Computed values

DFT (PBEsol) gives SrMg2Pt [Cmcm] a DOS near E_F (about ±0.2 eV) of 0.541 states/eV per atom, a polycrystalline shear modulus in the Voigt-Reuss-Hill approximation of 24.05 GPa, a Hill Young's modulus E_H of 61.20 GPa, a Poisson's ratio ν_H in the Hill approximation of 0.272, a longitudinal wave speed c_L in a polycrystal of 3.675 km s⁻¹ and an aggregate shear-wave velocity V_S of 2.056 km s⁻¹. r2SCAN meta-GGA predicts that CrMg₂SrH₈ [P3̄m1, trigonal] has a ρλ figure of merit along the worst transport axis of 338 ×10⁻¹⁶ Ω m² and a transport spin polarization of -100 %. optB86b-vdW gives HfZnIn2 [P4/mmm] a lowest zone-centre optic mode frequency (negative when imaginary) of 99.85 cm⁻¹. DFT-LDA gives KRbTiF4Cl2 [Cm] (remark: doubtful) a CBM effective mass of 5.48 m_0. r²SCAN+U predicts that MnMgY₂O₆ [P2₁/c, monoclinic] (at a temperature of 600 K) has a cubic-to-harmonic force ratio in percent at classical thermal displacements of 18, a percentage share of four-phonon interactions in the scattering of heat-conducting phonons of 10 and a tunnelling contribution as a percentage of thermal conductivity of 17. r2SCAN meta-GGA gives Ge₃Se₄ [C2/m, monoclinic] an absorptive part ε_2 of the interband dielectric function averaged from 800 to 2500 nm of 15. r2SCAN meta-GGA gives Ag2Cr3NbS8 [C2] an effective electron mass at 13° to the a* axis of 0.38 m_0, a m_e* along b of 0.92 m_0 and an electron effective mass in a direction tilted 13 degrees from the c axis of 1.1 m_0. AM05 gives HfLaP₂ [R3̄m, rhombohedral] a DOS near E_F (about ±0.2 eV) of 0.365 states/eV per atom, a Fermi-surface average of v_F of 6.527 10⁵ m/s, a polycrystalline shear modulus in the Voigt-Reuss-Hill approximation of 65.93 GPa, a Hill Young's modulus E_H of 165.1 GPa, a C11 of 188.4 GPa and a C12 of 52.03 GPa. r²SCAN+U+rVV10 predicts that Ga₂NiCl₈ [C2/c, monoclinic] has a mean local plus induced spin moment per Ni atom of 2 μB. Measurements on LuB2 (P6/mmm) find a = 3.246, c = 3.704 Å (hexagonal). vdW-DF2 gives AlB2-type LuB2 [P6/mmm] a lattice parameter a of 3.261 Å and a c of 3.790 Å. r2SCAN meta-GGA predicts that BaAlGe [P63/mmc] has a shear elastic modulus of 38 GPa and a Young's modulus E of 91 GPa. a dielectric-dependent hybrid + SOC gives the junction between β-Al₁.₂₅In₀.₂₅Ga₀.₅O₃ and β-(InₓGa₁₋ₓ)₂O₃ (x = 0.125), (2̄01) orientation, at the in-plane lattice constant of β-AlIn₀.₂₅Ga₀.₇₅O₃ a CBM of β-In₀.₂₅Ga₁.₇₅O₃ relative to β-Al₁.₂₅In₀.₂₅Ga₀.₅O₃ of -0.797 eV, a calculated E_g(β-Al₁.₂₅In₀.₂₅Ga₀.₅O₃) of 5.983 eV and a calculated E_g(β-In₀.₂₅Ga₁.₇₅O₃) of 4.899 eV. r2SCAN meta-GGA gives NiHf₂P [P2₁/m, monoclinic] a Ni-site V_zz of -3.57 ×10²¹ V/m², a quadrupole asymmetry parameter for nickel of 0.31, a Ni quadrupolar coupling magnitude of 14.0 MHz, a highest Ni NQR frequency of 7.11 MHz, a P-site V_zz of 1.02 ×10²¹ V/m² and a quadrupole asymmetry parameter for phosphorus of 0.24. r2SCAN meta-GGA predicts that Hf2MoRu [P4/mmm] has an average Bader volume per Hf atom of 13.8 Å³, an average Bader volume per Mo atom of 20.3 Å³ and an average Bader volume per Ru atom of 21.8 Å³. r2SCAN meta-GGA gives tetragonal Ti₃Bi₄O₁₂ a formation energy of -2.23 eV atom⁻¹. r2SCAN meta-GGA gives Ir₃Fe₅ [Cmmm, orthorhombic] a volume of 13.2 Å3/atom.